First-principles data

| crystal | symmetry | system | measured | theory | remark | result |
|---|---|---|---|---|---|---|
| Mn7Pb | Fm-3m | cell parameters taken from Mn7Ge | - | DFT-PBEsol | doubtful | average DOS within approximately ±0.2 eV of the Fermi level 1.243 states/eV per atom; near-EF spin polarization 13.38 %; maximum site-projected spin moment 1.637 Bohr magnetons |
| Ca4ScZn5 | P4/mmm | - | - | DFT (r2SCAN) | - | 3d-projected local density of states at the Fermi level per eV per calcium atom 0.59; 3d-projected local density of states at the Fermi level per eV per scandium atom 1.12; 3d-projected local density of states at the Fermi level per eV per zinc atom 0.007 |
| WFe2Ni2 | C2/m | - | - | DFT (r2SCAN) | - | 5d-projected local density of states at the Fermi level per eV per tungsten atom 0.48; 3d-projected local density of states at the Fermi level per eV per iron atom 0.57; 3d-projected local density of states at the Fermi level per eV per nickel atom 0.46 |
| SrCa2LaIr | P2/m | - | - | vdW-DF-cx | - | average DOS within approximately ±0.4 eV of the Fermi level 0.688 states/eV per atom |
| α-SrCN2 | - | O at the N position (O_N), 4c position, (x, y, z) = (0.42, 0.25, 0.32), growth chemical potentials minimizing the defect's E_form | - | r2SCAN with HSE06 band edges | - | ΔHf (EF = E_VBM + Eg/2) 1.72 eV |
| Zn4Ga4Sn | C2/m | - | - | DFT (r2SCAN) | - | volume-normalised absorption cross-section of a small spherical particle in water over 400–700 nm 5.0 μm²/μm³; volume-normalised absorption cross-section of a small spherical particle in water over 700–1350 nm 1.5 μm²/μm³ |
| ScFeGe | P-62m | - | - | DFT (r2SCAN) | - | magnetization M 0.0 Bohr magnetons per atom |
| HgBeTe2 | I-42d | - | - | r2SCAN+rVV10 | - | one-dimensional r.m.s. amplitude of vibration of mercury atoms at 0 K 0.044 Å; one-dimensional r.m.s. amplitude of vibration of beryllium atoms at 0 K 0.072 Å; one-dimensional r.m.s. amplitude of vibration of tellurium atoms at 0 K 0.039 Å |
| Ba2CdBi2 | Cmc2_1 | - | - | Meep, on r2SCAN+rVV10 with the gap of HSE06 | - | WGP ER (λ = 193 nm) 10.0 dB; transmission of the wire grid at 193 nm 24 % |
| V2CO | P6_3/mmc | - | - | PET-MAD-S 1.6 (machine-learned potential) | - | elastic stiffness constant C44 89.05 GPa; Hill-averaged Poisson ratio 0.352; polycrystalline longitudinal sound velocity 7.629 km s⁻¹; polycrystalline shear wave velocity 3.649 km s⁻¹; Debye temperature derived from elastic moduli 584.8 K |
| Si3Ge(112) [diamond structure (110)]/RuSb2(110) stack | - | - | - | r2SCAN+rVV10 | - | separation work 1.54 J/m²; shortest distance across the interface 2.52 Å; interface dipole potential step ΔV 0.532 eV |
| Y11Co4Ga9 | Cmmm | - | - | DFT (r2SCAN) | - | principal EFG component Vzz at the Co site 10.9 ×10²¹ V/m²; electric field gradient asymmetry η at the cobalt nucleus 0.53; unsigned quadrupole coupling constant (QCC) of Co 110 MHz; highest Co NQR frequency 22.9 MHz |
| Rh2HfIn | I4/mmm | - | - | DFT (r2SCAN) | - | formation energy per atom -0.9 eV/atom |
| LaPdGa6 | P4/mmm | - | - | DFT (r2SCAN) | - | unscreened Drude plasma frequency ħω_p 4.75 eV; unscreened plasma energy (minimum over polarisation directions) 3.49 eV; lowest plasmon energy ħω_pl 13.89 eV; total solar absorptance of an opaque surface 37 %; daylight transmittance of a 10 nm film 20 %; width of the photon-energy range with hyperbolic dispersion 0.00 eV |
| C8H12N2O4S2Zn | P21 | - | - | r2SCAN+rVV10 | - | hull distance 191 meV atom⁻¹; crystal binding energy relative to isolated atoms 4.49 eV/atom; mass density 2.00 g/cc |
| MnTi3O8 | P2/m | - | - | r2SCAN+U | - | shear modulus 122 GPa; tensile modulus 313 GPa |
| HfSnSi2O7 | C2 | - | - | DFT (r2SCAN) | - | largest linear electro-optic coefficient 15.9 pm/V; maximum electro-optic figure of merit n³r 118 pm/V; maximum n³r/ε with ε along the applied field 3.50 pm/V |
| TiBi2H | R3m | - | - | r2SCAN, intrinsic part, bands filled at 300 K | - | r2SCAN spin Hall conductivity with spin polarization parallel to the spin current 136 ħ/e S/cm; spin Hall conductivity σSH from the r2SCAN meta-GGA 98 ħ/e S/cm |
| BaO2 | Cmcm | uniaxial [010] strain of -1.2% | unstrained BaO2 (I4/mmm): refractive index 1.775 (at 589 nm, middle principal value) | GAM | doubtful: it relaxed to a cell whose proportions differ from the given one's by over 8% | minimum optical phonon frequency ω_min at the Γ point (imaginary modes negative) 90.75 1/cm; average electronic part of the relative permittivity 3.017; long-wavelength refractive index n∞ averaged over polarisation directions 1.737 |
| Hf4SnC2As | P-6m2 | - | - | DFT (r2SCAN) | - | ρ(300 K) 19 μΩ-cm |
| TiS3 | P21/m | - | band gap 1.3 eV | hybrid DFT (HSE06) | - | calculated VBM–CBM gap 1.1 eV |
| Ba5Pb4SbO15 | C2/m | - | - | DFT (r2SCAN) | - | calculated band gap with SOC 0.00 eV |
| Li7TaO6 | R3 | Er at the Li position (Er_Li), Wyckoff site 3a, x = 0, y = 0, z = 0 | - | r2SCAN with HSE06 band edges | further charges may be stable | no-phonon line energy for hole trapping by the defect in charge state +1 4.87 eV; lattice relaxation energy for hole capture by the +1 charge state 1.28 eV; average phonon energy for hole capture in charge state +1 73 meV; lower limit of the Huang-Rhys parameter for hole capture at q = +1 17.5; classical activation energy for non-radiative capture of a hole by the defect with charge +1 2.51 eV; emission peak energy for radiative hole capture in charge state +1 3.59 eV |
| RbK2Cu2Cl6 | C2/m | - | - | DFT (r2SCAN) | - | magnetic transition temperature from mean-field theory (MFT) 60 K; Weiss temperature 60 K; energy width of the spin-wave spectrum 128 meV |